DFT results

* manganese chromium iron silicide Mn₃Cr₅Fe₃Si₅ [R3m, rhombohedral]: DFT (PBEsol) (remark: doubtful) volume 11 Å³ per atom
* V-Re-Fe compound VReFe₄ [F-43m, cubic], (001) in-plane biaxial strain of +1%: MACE-MPA-0 (machine-learned potential) volume 12 Å³ per atom
* Fr2K2OCl2 [I4/mmm]: optPBE-vdW volume 35 Å³ per atom
* PtTe5 [P21/m]: r2SCAN+rVV10 volume 30 Å³ per atom
* Cd7Se3Te4 [R3m]: r2SCAN meta-GGA volume 33 Å³ per atom
* cadmium arsenide CdAs₂ [I4₁22, tetragonal], ε_[110] = -1.5%, uniaxial: DFT-LDA volume 24 Å³ per atom
* Li-Pb compound Li₄Pb [I4/m, tetragonal]: r2SCAN+rVV10 volume 19 Å³ per atom
* PbLuMn2Te8 [Amm2]: r2SCAN+rVV10 volume 32 Å³ per atom